Simulation summary

At the r2SCAN+U+rVV10 level, NiBi2O6 [#136] shows a unit cell volume (18 atoms) of 224.6 Å³. At the r2SCAN+D3(BJ) level, Cs3ClBr2 [Immm] shows a unit cell volume of 550.2 Å³ and a number of formula units Z of 2. At the DFT-HSE06 level, InCdRbBr6 [#149] shows a unit cell volume (9 atoms) of 338.5 Å³. At the DFT-r2SCAN level, monoclinic copper(II) fluoride shows a unit cell volume (Z = 2) of 68.88 Å³. At the DFT-PBEsol level, Cd5STeSe3 [#1] shows a unit cell volume of 284.8 Å³, a number of formula units Z of 1 and a volume per atom of 28.48 Å³. According to DFT-HSE06, Li4AgCu [Amm2] has a unit cell volume of 188.6 Å³ and a number of atoms in the cell of 12. According to DFT (LDA), Hg3ZnTe4 [#38] has a unit cell volume of 515.3 Å³ and a number of atoms in the cell of 16. According to DFT-HSE06, Mg2NF [#141] has a unit cell volume (Z = 4) of 174.8 Å³. At the r2SCAN+U+rVV10 level, MnSrRbBr5 [#15] shows a unit cell volume of 1192 Å³, a number of atoms in the cell of 32 and a volume per atom of 37.26 Å³. According to r2SCAN+rVV10, SnIn6Pb11Te12I6 [#8] has a unit cell volume of 2487 Å³, a number of atoms in the cell of 72 and a volume per atom of 34.54 Å³. According to DFT-PBEsol, SnWTaHf [#63] has a unit cell volume of 303.2 Å³ and a number of atoms in the cell of 16. According to r2SCAN+U, lithium nickel vanadate (LiNiVO4) [#74] has a unit cell volume (28 atoms) of 275.0 Å³. At the DFT-r2SCAN level, AlNaSi3O8 [#5] shows a unit cell volume of 371.3 Å³ and a number of atoms in the cell of 26. At the r2SCAN+rVV10 level, W2Te3 [#129] shows a unit cell volume of 259.4 Å³, a number of atoms in the cell of 10 and a volume per atom of 25.94 Å³. According to DFT-HSE06, Zn4Au5Ag [#12] has a unit cell volume of 325.5 Å³ and a number of atoms in the cell of 20. At the DFT-r2SCAN level, SrBa4O5 [#87] shows a unit cell volume (20 atoms) of 409.6 Å³. At the rVV10 level, BiNi4Hf4Sb3 [#42] shows a unit cell volume (Z = 4) of 1048 Å³. According to DFT-HSE06, MgNb2 [#139] has a unit cell volume (6 atoms) of 113.9 Å³. According to DFT-r2SCAN, RbPbBr3 [Pnma] has a unit cell volume (Z = 4) of 721.4 Å³. At the DFT-PBEsol level, Ta3WAs4 [Cm] shows a unit cell volume of 545.7 Å³ and a number of formula units Z of 4. According to DFT-PBEsol, Pd3Sr2 [#64] has a unit cell volume of 453.9 Å³ and a number of atoms in the cell of 20. At the r2SCAN+U+rVV10 level, vanadium oxyhydroxide (VO(OH)) [#2] shows a unit cell volume (Z = 2) of 73.04 Å³ and a volume per atom of 9.130 Å³. At the DFT-r2SCAN level, Ba6Pt5O15 [R32] shows a unit cell volume (hexagonal axes) of 1224 Å³, a number of formula units Z of 3 and a volume per atom of 15.70 Å³. At the DFT (LDA) level, Al5Pt2Ti [#10] shows a unit cell volume (Z = 1) of 117.7 Å³ and a volume per atom of 14.71 Å³.